LuNbO4 in P-4m2, tetragonal
functional: LDA
conventional cell volume (6 atoms): 65.37 Å³